1. orthorhombic ScRuSi: r²SCAN mean interband ε2 from 800 to 2500 nm 26